Q: What does r2SCAN meta-GGA give for Na2PtSe2 (Cmc21)?
A: The highest electromechanical coupling k² in the thickness-shear mode is 0.2 %, the maximum effective transverse piezoelectric coefficient e31,f is 0.10 C/m2 and the maximum energy harvesting figure of merit is 0.11 GPa.

Q: What does SevenNet-l3i5 (machine-learned potential) give for ordered Mg₀.₅Hg₀.₂₅Zn₀.₂₅Te (No. 6)?
A: The bulk modulus is 34 GPa.

Q: What does r2SCAN+rVV10 with HSE06 band edges give for Fe on Sc's site in BiScS3 (P21/m) (in the growth that favours it most)?
A: The formation energy with the Fermi level at midgap is 0.68 eV.

Task: estimate the r2SCAN meta-GGA result for LiPa₅Se₈ (No. 82).
Answer: shortest Li–Se distance 2.78 Å and shortest Pa–Se distance 2.89 Å

Q: What does vdW-DF3-opt2 give for Ba₄SeSH₄ (No. 65)?
A: The formation energy from the elements is -1.20 eV per atom.

Task: estimate the HSE06 hybrid DFT result for a Ga-on-Hg substitution in EuHgSnS₄ (No. 40) (1 in 4).
Answer: density of states within about 0.4 eV of the Fermi energy 0.025 states/eV per atom, spin polarization ratio near the Fermi energy -0.74 %, cell spin magnetic moment 27 μ_B and largest on-site spin moment 6.955 μ_B

Task: estimate the r2SCAN meta-GGA result for Cr₂Pt₉Ga (No. 123).
Answer: density of states at the Fermi level with spin-orbit coupling 1.02 per eV per atom

Q: What does r2SCAN meta-GGA give for AuB (No. 139) (on the lattice of PtB)?
A: The wavenumber of the lowest-lying optical phonon at the Brillouin zone centre (negative if imaginary) is 47.26 cm-1.

Q: What does r2SCAN meta-GGA give for VIr₂Zn₂ (No. 65) (remark: elastically unstable)?
A: The ρ_calc is 13.1 g/cc.

Task: estimate the r2SCAN+rVV10 result for GdYH2I4 (P-6m2).
Answer: G-modulus 16.2 GPa, Young's modulus of elasticity 40.5 GPa, Poisson ratio (ν) 0.25, ρ_calc 5.85 g/cc, bulk modulus 22.9 GPa and universal elastic anisotropy (AU) 3.5

Task: estimate the r2SCAN meta-GGA result for Na₄BaPd₃F₁₂ (No. 204).
Answer: mean atomic volume 13.6 Å³ per atom

Q: What does GGA-PBEsol give for CuCo₅ (No. 65) (+1.5% biaxial strain in the (100) plane)?
A: The mean atomic volume is 10.7 Å³ per atom.